Calculations on copper beryllium tin sulfide (Cu2BeSnS4) in I-42m with DFT-r2SCAN yield a unit-cell volume of 293.8 Å³ and a number of atoms in the cell of 16. Calculations on gallium aluminum phosphide (GaAlP2) in P-4m2 with DFT-PBEsol yield a conventional cell volume of 162.3 Å³ and a number of formula units Z of 2. Calculations on molybdenum aluminum germanide (Mo6AlGe) in Pm-3 with PET-OMat-S (machine-learned potential) yield a conventional cell volume (8 atoms) of 121.9 Å³. Calculations on Ge2Si in C2/m with DFT-PBE yield a unit cell volume (Z = 4) of 272.1 Å³. Calculations on HfSiC2 in P3m1 with SevenNet-0 (machine-learned potential) yield a conventional cell volume of 155.6 Å³ and a number of atoms in the cell of 12. With DFT-PBEsol, we obtain for intermetallic WAl5 in P6_322 a unit cell volume (Z = 2) of 181.8 Å³. Calculations on intermetallic TiMoRuCo in Pmmm with DFT-PBEsol yield a unit cell volume of 53.92 Å³, a number of atoms in the cell of 4 and a volume per atom of 13.48 Å³. With DFT (LDA), we obtain for intermetallic ScPt2Zn in P4/mmm a conventional cell volume of 60.59 Å³, a number of formula units Z of 1 and a volume per atom of 15.15 Å³.